First-principles data

## Sn<sub>5</sub>Ge<sub>3</sub> (space group P-43m)
PBEsol results
unit cell volume: 241.4 Å³
number of atoms in the cell: 8
volume per atom: 30.17 Å³

## KYLuF<sub>7</sub> (space group Amm2)
r²SCAN results
unit cell volume: 329.8 Å³
number of formula units Z: 2
volume per atom: 16.49 Å³

## Li<sub>6</sub>Cr<sub>3</sub>Be<sub>2</sub>Si<sub>6</sub>F<sub>6</sub> (space group I4/mmm)
r²SCAN results
volume of the unit cell: 458.2 Å³
number of formula units Z: 2

## Zr<sub>2</sub>TaNbO<sub>8</sub>F<sub>2</sub> (space group P2)
TM results
unit cell volume: 186.8 Å³
number of formula units Z: 1